Simulation summary

LiAcSe₂ (No. 166) / r²SCAN / total magnetic moment per formula unit: 0.00 μB
cesium tetrafluoromanganate(II) (Cs₂MnF₄) (No. 69) / GGA-PBEsol / net magnetic moment: 0.00 μB/formula unit
La₂ThSiTe₃ (No. 19) / r2SCAN+rVV10 / total spin moment: 0.00 μB per formula unit
CsPrZnSeS₂ (No. 62) / r2SCAN+rVV10 (remark: 4f moments left out) / net magnetic moment: 0.00 μB/formula unit
Lu₃Ni₄Ir₂B₃ (No. 21) / r²SCAN / magnetic moment per formula unit: 0.00 μB
NiHf₂S₄ (No. 12) / r²SCAN / total spin moment: 0.00 μB/formula unit
TiSi₂O₆ (No. 2) / r²SCAN / total magnetic moment: 0.00 μB/formula unit
calcium metavanadate (CaV₂O₆) (No. 60) / r²SCAN / magnetic moment: 0.00 μB/formula unit
Fe₃Ni₄Hg (No. 47) / vdW-DF-cx (remark: another spin order may be lower) / magnetic moment: 10.36 μB per formula unit
NaAlWO5 (Cc) / r²SCAN / magnetic moment: 0.00 μB per formula unit
Mn₂CoAl (No. 99) / LDA / total magnetic moment per formula unit: 6.45 μB
beta-barium tetraborate / r2SCAN+rVV10 / net magnetic moment: 0.00 μB/formula unit
Ti2Nb4Fe7 (R-3m) / GGA-PBE (remark: another spin order may be lower) / net moment: 8.57 μB/formula unit
SrLaAl₆ (No. 129) / r²SCAN (remark: the magnetic order is undecided) / net moment: 0.00 μB/formula unit
PuNi₃ (No. 221) / LDA (VWN) (remark: doubtful; another spin order may be lower) / magnetic moment: 4.35 μB per formula unit
Ba₂PbThO₆ (No. 225) / r²SCAN / magnetic moment: 0.00 μB per formula unit